We ran r²SCAN+D3(BJ)-ATM on monoclinic scandium tantalum boride Sc₂TaB₂ (space group #15) and found that its cell volume is 322.5 Å³ and its number of atoms in the cell is 20.

We ran r²SCAN on orthorhombic PrRh₂Sn₄ intermetallic (space group #62) and found that its cell volume (28 atoms) is 603.4 Å³.